Calculated properties

Hf<sub>2</sub>TaC<sub>3</sub> in P-3m1 was studied in GGA-PBEsol, where its crystallographic density D<sub>x</sub> equals 13.53 g/cc, its mean nearest-neighbour (NN) spacing equals 2.260 angstrom, its a-axis length equals 3.213 angstrom, its c-axis length equals 7.881 angstrom and its mean distance d<sub>avg</sub> of the 6 nearest atoms from the Ta site equals 2.239 angstrom. ThRhGe in Pnma was studied in r²SCAN, where its crystallographic density D<sub>x</sub> equals 11.08 g/cc, its formation energy with respect to competing phases equals 43 meV/atom, its cohesive energy of the solid equals 6.02 eV/atom and its density of states at the Fermi energy equals 0.64 per eV per atom. Within r²SCAN, RbCON<sub>4</sub>H in P-1 is found to have a crystallographic density D<sub>x</sub> of 2.53 g/cc and a cohesive energy of the solid of 4.49 eV/atom. Within r²SCAN, Rb<sub>2</sub>ReF<sub>6</sub> in P-3m1 is found to have a crystallographic density D<sub>x</sub> of 5.27 g/cc, a formation energy with respect to competing phases of -74 meV/atom and a cohesive energy of the solid of 4.37 eV/atom. Cu2ICl in P-4m2 was studied in r²SCAN+rVV10, where its crystallographic density D<sub>x</sub> equals 5.30 g/cc and its cohesive energy of the solid equals 3.11 eV/atom. delafossite YCuO<sub>2</sub> in R-3m was studied in r²SCAN, where its crystallographic density D<sub>x</sub> equals 5.00 g/cc, its formation energy with respect to competing phases equals 19 meV/atom and its cohesive energy of the solid equals 6.02 eV/atom. Within r²SCAN, InVMoO7 in R-3 is found to have a crystallographic density D<sub>x</sub> of 3.28 g/cc, a formation energy with respect to competing phases of 38 meV/atom and a cohesive energy of the solid of 5.42 eV/atom. Within r²SCAN, U<sub>2</sub>RuC<sub>2</sub> in I4/mmm is found to have a crystallographic density D<sub>x</sub> of 13.41 g/cc, a cohesive energy of the solid of 6.82 eV/atom and a density of states at the Fermi energy of 0.519 per eV per atom.